DFT results

Calculations on SbNS2Cl6 (space group Immm) with r2SCAN+rVV10 yield an electron mass parallel to the b-axis of 0.46 m_0, an electron effective mass along the a axis of 0.62 m_0 and a me*[001] of 0.94 m_0.
Calculations on Cs2SnCd2Te4 (space group C2/m) with PET-OMat-S (machine-learned potential) yield a lowest zone-center optical phonon frequency (negative if imaginary) of 23.74 cm^-1.
With r2SCAN+U, we obtain for RaSr2Mn2Si4O14 (space group C2) an electric field gradient (EFG) Vzz at radium nuclei of 21.8 ×10²¹ V/m², an asymmetry parameter of the electric field gradient at Ra of 0.67, an electric field gradient (EFG) Vzz at strontium nuclei of -6.27 ×10²¹ V/m², an asymmetry parameter of the electric field gradient at Sr of 0.40, a magnitude of the Sr quadrupole coupling constant of 46.3 MHz and a frequency of the uppermost Sr NQR line of 7.61 MHz.
Calculations on a Be substitutional on Al (BeAl) in aluminium oxide (space group Pbcn) with r2SCAN with HSE06 band edges (remark: further charges may be stable) yield a (-/0) thermodynamic transition level above the valence band edge of 2.10 eV and a (-/0) thermodynamic transition level below the conduction band edge of 5.39 eV.